* Tb$_{2}$NCl$_{2}$ in P$\bar{3}$m1, trigonal: vdW-DF3-opt2 exfoliation energy 15.73 meV/Å²